First-principles data

r2SCAN+rVV10 run on non-crystalline Te45Se40Ge15 (remark: a learned potential made the glass; this method failed its lab check; its conductivities tend to be low) finished: AF thermal conductivity at 100 K = 0.120 W/(m K), AF thermal conductivity at 150 K = 0.124 W/(m K), AF thermal conductivity at 200 K = 0.126 W/(m K), AF thermal conductivity at 250 K = 0.127 W/(m K), AF thermal conductivity at 400 K = 0.128 W/(m K), AF thermal conductivity at 500 K = 0.128 W/(m K)
HSE03 run on IrNi3Ti4 in R-3m, under biaxial strain of -0.8% in the (0001) plane finished: density of states within about 0.2 eV of the Fermi energy = 0.871 states/eV per atom, strain energy = 1.050 meV per atom, mean biaxial stress (tension positive) = -1.650 GPa